DFT results

When Eu3Fe5O12 (Ia-3d) is measured, the saturation moment per atom is 0.139 μB (garnet).
Q: What does HSE06+D3 give for Eu3Fe5O12 in Ia-3d?
A: The net magnetization is 0.65 μB/atom.

Q: What does r2SCAN+rVV10 give for RbMnThS₄ in P1̄?
A: The heat of formation is -1.60 eV per atom.

Task: estimate the r2SCAN+rVV10 shifted to the HSE06 gap result for cesium tetrachlorogallate (CsGaCl₄) in Pnma.
Answer: na(589 nm) 1.68, refractive index nb at 589 nm 1.67 and refractive index for 589 nm light polarised parallel to the c-axis 1.67

Task: estimate the r2SCAN+rVV10 result for HfMoS₂Te₂ in P6̄m2.
Answer: volume 23.8 Å³/atom

Task: estimate the r2SCAN+rVV10 result for amorphous As7Sb7Te86 (remark: a learned potential made the glass; this method failed its lab check; its conductivities tend to be low).
Answer: κAF at 100 K 0.138 W/mK, κAF at 150 K 0.143 W/mK, κAF at 200 K 0.145 W/mK, κAF at 250 K 0.146 W/mK, κAF at 400 K 0.147 W/mK and κAF at 500 K 0.147 W/mK

Q: What does PBEsol give for SrCaIn₄O₈ in F4̄3m (remark: doubtful)?
A: The reciprocal of the direction-averaged inverse hole effective mass is 2.058 m0.

Q: What does HSE06 give for ZrWCoSi₂ in I4̄m2 (remark: doubtful)?
A: The softest optical mode frequency at q = 0 (negative if unstable) is 128.6 cm^-1.

Task: estimate the r2SCAN+U result for Ag3FeF7 in Cm.
Answer: heat of formation -1.74 eV per atom